| formula | space group | method | remark | result |
|---|---|---|---|---|
| Al$_7$Ca$_2$Sr$_5$ | R$\bar{3}$m, #166 | r²SCAN | - | magnetic moment 0.00 μB/formula unit |
| Au$_2$V | Immm, #71 | PBEsol | other calculations of this phase find no net moment | total spin moment 1.7 μB/formula unit |
| Na2GeO2Te | Cmc21 | r²SCAN | - | total spin moment 0.00 μB per formula unit |
| BiRh$_3$Mg$_2$ | P$\bar{3}$m1, #164 | r²SCAN | - | total magnetic moment 0.00 μB per formula unit |
| KSbS$_2$ | P1, #1 | r²SCAN | - | magnetic moment 0.00 μB/formula unit |
| InFe$_5$ | Cmmm, #65 | HISS | doubtful: the run may have ended in a false, metastable or unconverged electronic or spin state; another spin order may be lower | total spin moment 15.13 μB/formula unit |
| CaYHg2 | Fm-3m | PBEsol | - | magnetic moment 0.00 μB per formula unit |
| Be$_2$TaB$_2$ | I4/mmm, #139 | r²SCAN | - | net moment per formula unit 0.00 μB |
| KHg3 | Pm-3m | r²SCAN | - | total magnetic moment 0.00 μB per formula unit |
| TiNb4S4 | Cm | r²SCAN | - | total spin moment 0.00 μB/formula unit |
| MoFr$_2$OCl$_5$ | I4mm, #107 | PBEsol+U | other calculations of this phase find no net moment | net moment per formula unit 1.00 μB |
| GeW$_{18}$O$_{38}$ | P3, #143 | r2SCAN+U | - | net magnetic moment 0.00 μB per formula unit |
| URu3C | Pm-3m | r2SCAN+rVV10 | - | total magnetic moment per formula unit 1.17 μB |
| SrNiAl4 | Pmma | r²SCAN | - | magnetic moment per formula unit 0.00 μB |
| 2H beta-GaSe | - | r2SCAN+rVV10 | - | magnetic moment 0.00 μB per formula unit |
| Mn$_2$SbAs | P$\bar{6}$m2, #187 | PBEsol | - | total moment μ$_{tot}$ 5.40 μB per formula unit |
| LuGe | Cmcm, #63 | r²SCAN | - | magnetic moment 0.00 μB/formula unit |
| Mo$_2$Te$_3$ | C2/m, #12 | rev-vdW-DF2 | - | net magnetic moment 0.00 μB/formula unit |
| Mg2HfZrO6 | R3 | r²SCAN | - | net magnetic moment 0.00 μB per formula unit |
| Ru$_4$ScSi$_3$ | I4/mmm, #139 | r²SCAN | - | magnetic moment 0.00 μB per formula unit |
| CdCl2-type CoCl$_2$ | R$\bar{3}$m, #166 | rVV10 | in its own antiferromagnetic order | total magnetic moment per formula unit 0.00 μB |
| LiSbS2 | C2/c | r2SCAN+rVV10 | - | total spin moment 0.00 μB per formula unit |
| PbMnS3 | P63mc | r²SCAN | another spin order may be lower | total magnetic moment per formula unit 3.04 μB |
| ZnBeGe2N4 | Amm2 | r2SCANh | - | total spin moment 0.00 μB per formula unit |
| BiGd$_2$N | P4/nmm, #129 | r²SCAN | the magnetic order is undecided | total spin moment per formula unit 14.0 μB |
| AgNi$_3$As$_3$ | R$\bar{3}$m, #166 | r2SCAN+rVV10 | - | magnetic moment 0.00 μB/formula unit |
| CrGaIn$_2$Br$_6$ | R$\bar{3}$, #148 | r2SCAN+U+rVV10 | - | magnetic moment per formula unit 0.00 μB |
| MgN$_6$ | Pnnm, #58 | r²SCAN | - | total spin moment 0.00 μB/formula unit |
| Mg2HfSn3I14 | P1 | HSE06 | - | total moment μ$_{tot}$ 0.00 μB per formula unit |
| Ga$_2$Cr$_2$Er | I4/mmm, #139 | PBEsol | another spin order may be lower | net magnetic moment per f.u. 2.56 Bohr magnetons |
| distorted inverse spinel VCuLiO$_4$ | - | r²SCAN | in its own antiferromagnetic order | net moment per formula unit 0.00 μB |
| Cu$_2$Co | I4/mmm, #139 | PBEsol | another spin order may be lower | total spin moment per formula unit 1.59 μB |